When N2 O1 Ti2 (I4/mmm, No. 139) is calculated with LDA, the volume of the unit cell (10 atoms) is 136.6 Å³.
When CoAgAl (P3m1) is calculated with SevenNet-0 (machine-learned potential), the unit-cell volume is 42.38 Å³ and the number of formula units Z is 1.
When Al4 As1 B2 N2 P3 (P1, No. 1) is calculated with PBEsol, the cell volume V (12 atoms) is 170.1 Å³.
When As1 Co1 Rh1 (P4/nmm, No. 129) is calculated with r2SCAN, the conventional cell volume (6 atoms) is 78.42 Å³.
We ran MACE-MPA-0 (machine-learned potential) on CoRu (Pmm2) and found that its unit cell volume (Z = 3) is 75.18 Å³.
When CuTaWO6 (P-421m) is calculated with r2SCAN+U, the cell volume (Z = 2) is 211.0 Å³.
When Al1 Co4 Ti5 (P4/mmm, No. 123) is calculated with r2SCAN, the unit cell volume (10 atoms) is 139.0 Å³.
We ran PET-OMat-S (machine-learned potential) on Ba1 Ca1 O8 W2 (I-4, No. 82) and found that its conventional cell volume (24 atoms) is 376.2 Å³ and its volume per atom is 15.67 Å³.